DFT results

Calculations on holes in BaSrMgSi2O7 (space group P21) with r²SCAN + SOC (remark: The holes are so heavy that they may hop rather than move in bands, which the calculation assumes) yield a maximum S²σ/τ at 300 K of 12 ×10¹⁰ W/(m K² s), a maximum S²σ/τ at 600 K of 15 ×10¹⁰ W/(m K² s) and a maximum S²σ/τ at 900 K of 15 ×10¹⁰ W/(m K² s).
With r²SCAN+rVV10, we obtain for NiPdS4 (space group C2/c) a σ_abs/V for a small spherical nanoparticle in water at λ = 400–700 nm of 11 μm²/μm³ and a σ_abs/V for a small spherical nanoparticle in water at λ = 700–1350 nm of 5.2 μm²/μm³.
Calculations on Ta2SiTe4 (space group P-1) with r²SCAN+rVV10 yield a computed E_gap of 0.13 eV.
Calculations on MnPd5P (space group P4/mmm) with TASK yield a computed E_gap of 0.00 eV.
Calculations on a substitutional lithium impurity at the magnesium site in Mg2CdZnO4 (space group I-42m) (growth conditions giving the lowest defect formation energy) with r²SCAN with HSE06 band edges (remark: further charges may be stable) yield a formation energy at the VBM for charge state +1 of 1.59 eV, a formation energy at the VBM for charge state 0 of 1.48 eV and a formation energy at the VBM for charge state -1 of 2.53 eV.
With r²SCAN+rVV10, we obtain for amorphous La19.4Zr14.6Ge2.6O63.4 (remark: a learned potential made the glass) a harmonic heat capacity at 500 K of 0.437 J g⁻¹ K⁻¹ and a harmonic heat capacity at 600 K of 0.448 J g⁻¹ K⁻¹.
With DFT-r2SCAN, we obtain for Sr4CoFeN4 (space group P4/mmm) a ΔE_f of -0.65 eV/atom.
With r²SCAN+U, we obtain for mullite-type BiMn2O5 a first moment of the normalized bismuth partial phonon density of states of 102 cm⁻¹, a first moment of the normalized manganese partial phonon density of states of 309 cm⁻¹ and a first moment of the normalized oxygen partial phonon density of states of 429 cm⁻¹.
With DFT-HSE06, we obtain for AgInTeS (space group I212121) an optical permittivity ε_opt of 7.33, an optical refractive index of 2.71, a birefringence of 0.030, a below-bandgap Fresnel reflectance of 0.212 and an electronic polarisability of 18.4 Å³ per formula unit.
Calculations on Hg4S2SeTe (space group C2/m) (fixed Pb4S2SeTe cell) with DFT-HSE06 (remark: doubtful: a control may not isolate what it is meant to, or may not be quite as described) yield a DOS near E_F (about ±0.2 eV) of 0.152 states/eV per atom.
With DFT (LDA), we obtain for CClN (space group Pmmn) (remark: doubtful) a hole effective mass (harmonic mean over directions) of 2.833 m_e.
With DFT-r2SCAN, we obtain for Mg6PdAu (space group I4/mmm) a plasma frequency of 6.71 eV, a √⟨v_F²⟩ of 10.8 ×10⁵ m/s, an electrical resistivity times electron MFP of 12.2 ×10⁻¹⁶ Ω m², an ω_p,min of 5.99 eV, a maximum Drude plasma frequency of 7.04 eV and a product of resistivity and electron mean free path along the most favourable axis of 11.4 ×10⁻¹⁶ Ω m².
With DFT-r2SCAN, we obtain for BaCuTe2O7 (space group Ama2) a ΔE_f of -1.54 eV/atom.
Calculations on a substitutional titanium impurity at the aluminum site in AlN with PBE0 yield a (+1/0) defect level above the top of the valence band of 3.93 eV and a (0/-1) defect level above the top of the valence band of 5.33 eV.
Calculations on CuAu3Ge (space group P21/m) with DFT-r2SCAN yield a mean Cu Bader volume of 11.6 Å³, a mean Au Bader volume of 18.7 Å³ and a mean Ge Bader volume of 14.9 Å³.
Calculations on ordered Ba0.25Ca0.75S (space group P63/mmc) with r²SCAN+rVV10 yield an energy above the convex hull of 40 meV per atom, an E_coh per atom of 5.08 eV/atom and a ρ of 3.22 g cm⁻³.